Simulation summary

We ran r²SCAN+rVV10 on K2LiTmCl6 [P21/c, No. 14] and found that its electron effective mass me* at 16° from the (001) normal is 4.4 mₑ, its electron effective mass along the b axis is 4.5 mₑ and its effective mass of electrons at an angle of 16° to the crystallographic a axis is 11 mₑ.